According to r2SCAN meta-GGA, Y3MgRh4 [R-3m] has a formation energy per atom of -0.80 eV atom⁻¹.
According to r2SCAN meta-GGA, Sr2NiPd4As3 [P-4m2, #115] has a formation energy per atom of -0.70 eV atom⁻¹.